Ti8Cu3Ag intermetallic [P4/mmm] was studied in r²SCAN, where its atomic volume equals 16 A^3/atom.
Within r²SCAN, Mg3Rh2Cd3 intermetallic [P-62m] is found to have an ωp of 5.35 eV, a root-mean-square Fermi velocity of 7.19 ×10⁵ m/s, a ρλ of 13.6 ×10⁻¹⁶ Ω m², a smallest principal plasma frequency of 4.24 eV, an ωp,max of 5.83 eV and a ρ0λ along the best axis of 12.1 ×10⁻¹⁶ Ω m².
the strontium indium phosphide Sr6In2P [P2_1/c] was studied in r²SCAN, where its ⟨q_Bader⟩(Sr) equals 1.16 e, its ⟨q_Bader⟩(In) equals -2.41 e and its ⟨q_Bader⟩(P) equals -2.16 e.
the cesium rubidium fluoride CsRb2F3 [Immm] was studied in r²SCAN, where its magnitude of the Rb quadrupole coupling constant equals 4.55 MHz and its highest zero-field quadrupole resonance frequency of the Rb nuclei equals 2.55 MHz.
Within r²SCAN, the yttrium nickel tin germanide Y4Ni2SnGe4 [C2/m] is found to have a DOS at the Fermi level (SOC included) of 0.41 per eV per atom.
the rubidium gold fluoride Rb2AuF6 [C2/m] was studied in r²SCAN, where its conduction-band density-of-states effective mass equals 7.4 m_0, its conduction band effective density of states Nc at 300 K equals 5.1e+20 cm^-3, its energy distance to the next-lowest conduction band with the same spin orientation equals 0.06 eV, its density-of-states mass md* for holes equals 20 m_0, its effective density of states in the valence band at 300 K equals 2.3e+21 cm^-3 and its valence-band separation Ev1 − Ev2 within the VBM spin channel equals 1.31 eV.
the thallium chromium titanium selenide Tl2Cr2TiSe6 [C2/m] was studied in r2SCAN+rVV10, where its hull distance equals 11 meV per atom, its atomisation energy per atom equals 3.90 eV per atom, its ρ equals 6.38 g/cm³ and its SOC-corrected formation energy equals -0.844 eV per atom.
Within r2SCAN+rVV10, Gd2GeCl2 [P-3m1] (temp. 300 K) is found to have an ω at 50% κph accumulation of 55 cm^-1 and an ω at 90% κph accumulation of 109 cm^-1.
the potassium iron oxide K9Fe2O7 [P2_13] was studied in r2SCAN+U, where its hull distance equals 0.0 meV per atom and its ρ equals 2.92 g/cm³.
the magnesium zinc indium bromide MgZnInBr5 [C2/c] was studied in r2SCAN+rVV10, where its bromine 4p band centre (filled states only, valence band top at zero) equals -2.52 eV.
Within r2SCAN + SOC, Nb3SIBr3Cl3 [P3m1] is found to have a hole-band spin splitting of 16 meV, a valence-band linear Rashba/Dresselhaus spin-splitting coefficient of 0.07 eV Å and a spin-orbit-induced spin splitting in the conduction band of 0.00 meV.
Within r²SCAN, Fe2Co3 intermetallic [R-3m] is found to have an iron 3d density of states at the Fermi energy per eV per iron atom of 0.26 and a cobalt 3d density of states at the Fermi energy per eV per cobalt atom of 0.51.
Within r2SCAN with HSE06 band edges, an Ag interstitial (Ag_i) in AgIn(SO4)2 [C2/m] is found to have an ε(+/-) − Ev of 3.03 eV and an Ec − ε(+/-) of 1.28 eV.
C on O's site in β-Li3PO4 [Pmn21] (site 4b at 0.21 0.69 0.4) was studied in r2SCAN with HSE06 band edges, where its no. of unpaired electrons for defect charge +4 equals 0.00, its no. of unpaired electrons for defect charge +3 equals 1, its no. of unpaired electrons for defect charge +2 equals 0.00, its no. of unpaired electrons for defect charge +1 equals 1, its no. of unpaired electrons for defect charge 0 equals 2 and its no. of unpaired electrons for defect charge -1 equals 1.
CaZn4 intermetallic [I4/mmm] was studied in r²SCAN, where its width of the hyperbolic frequency range equals 0.00 eV and its average imaginary part of the interband relative permittivity (800–2500 nm) equals 42.
the lanthanum copper titanium oxide La2CuTiO6 [P2_1/c] was studied in r²SCAN, where its effective mass of electrons equals 2.10 m_0.
Within HSE06 + SOC, HgGeS [P3m1] is found to have an intrinsic σ/τ at 600 K of 0.0027 ×10¹⁸ per Ω m s and an intrinsic σ/τ at 900 K of 0.097 ×10¹⁸ per Ω m s.
the lanthanum indium oxide La2InO2 [I4/mmm] ((001) biaxial strain, ε = +0.8%) was studied in r²SCAN (remark: doubtful: the average over energy may be far from the value at the Fermi level itself, and can even change the other way), where its electronic DOS in a window of about ±0.2 eV centered on the Fermi energy equals 0.942 states/eV per atom.
Within PBE0, the magnesium niobium oxide Mg3Nb2O8 [P2/c] (remark: without LO-TO splitting) is found to have a maximum zone-center phonon frequency (no LO-TO splitting) of 811 cm^-1.
rock-salt PbSe ((110) biaxial strain, ε = +0.5%) was studied in r2SCAN+rVV10, where its E_strained − E_unstrained equals 0.450 meV per atom and its mean biaxial stress (tension positive) equals 0.497 GPa.
Within r2SCAN + SOC, holes in silver platinum fluoride Ag2PtF6 [R-3] (remark: The holes are so heavy that they may hop rather than move in bands, which the calculation assumes) is found to have a peak relaxation-time-normalized power factor at 300 K of 8.3 ×10¹⁰ W/(m K² s), a peak relaxation-time-normalized power factor at 600 K of 7.5 ×10¹⁰ W/(m K² s) and a peak relaxation-time-normalized power factor at 900 K of 6.8 ×10¹⁰ W/(m K² s).
Within r2SCAN+U shifted to the HSE06 gap, Ba4Mn3TiO12 [R-3m] is found to have a long-wavelength refractive index of 2.28, an electronic dielectric constant of 5.20, a refractive index at 589 nm of 2.39, a birefringence in the long-wavelength limit of 0.099, a Δn at 589 nm of 0.119 and a V-number of 16.
C8H10Br2 [C2/c] was studied in r²SCAN, where its r2SCAN band gap before spin-orbit correction equals 4.23 eV.
Within r²SCAN, low kalsilite (KAlSiO4) (remark: without LO-TO splitting) is found to have a maximum zone-center phonon frequency (no LO-TO splitting) of 1118 cm^-1.